Computed values

YWO₄ (yttrium tungsten oxide) (No. 15), neutral hydrogen at an interstitial site, calculated in a cell of 24 atoms
functional: r²SCAN
largest shift of a host atom: 0.464 Å